Crystal	Symmetry	System	Theory	Remark	Result
IrPTe	Pbca	-	r2SCAN with spin–orbit coupling	The undoped crystal's own electrons and holes change the coefficient by 10 μV/K or more up to 10¹⁸ per cm³ at 900 K, and the second set's often at heavier doping and lower temperature too. Those values hang on the gap, and on giving electrons and holes the same relaxation time. r2SCAN usually makes a gap too narrow. HSE06 gives these bands a gap of 1.54 eV	intrinsic electrical conductivity divided by the relaxation time at 600 K 0.00031 ×10¹⁸ per Ω m s; intrinsic electrical conductivity divided by the relaxation time at 900 K 0.017 ×10¹⁸ per Ω m s
Mg6HfO8	Fm-3m	at 600 K	r2SCAN	-	cubic-to-harmonic force ratio in percent at classical thermal displacements 20; percentage of the inverse lifetime of heat-carrying phonons due to four-phonon collisions 10; 100 × κC/(κP + κC) 18
Ba₃Cu₂Mg₂Sb₄	P-3m1	hole transport	HSE06 with spin–orbit coupling	-	Seebeck coefficient (1e+18 cm⁻³ doping, 600 K) 380 μV K⁻¹; Seebeck coefficient (1e+19 cm⁻³ doping, 600 K) 207 μV K⁻¹; Seebeck coefficient (1e+20 cm⁻³ doping, 600 K) 80 μV K⁻¹
C10H18	P21/c	at 0.5 GPa	HSE06+D3	-	calculated VBM–CBM gap 7.6 eV